DFT results

Formula	Symmetry	Functional	Remark	Total magnetic moment per formula unit [μB]
monoclinic Ir2O7Si	No. 3	r2SCAN+rVV10	the magnetic order is undecided	0.54
ScMn2P2	I4/mmm	optB88-vdW	other calculations of this phase find no net moment	1.30
Mn2AlC	P-3m1	r²SCAN	-	0.00
hexagonal PdTc	No. 187	r²SCAN	-	0.00
Gd2Ni3In9	Cmcm	PBE+U	-	0.00
orthorhombic Ba2CeO4	No. 74	r²SCAN	-	0.00
tetragonal AgGaMgTe3	No. 122	r²SCAN	-	0.00
cubic Co4InU	No. 216	r²SCAN	doubtful; another spin order may be lower	3.10
stannite-type Cu2GeHgS4	-	HSE	-	0.00
monoclinic Ag2CrF8Sr	No. 10	r2SCAN+U	-	2.00
rhombohedral B2F2O7P2	No. 148	r²SCAN	-	0.00
YThN2	R-3m	r²SCAN	-	0.00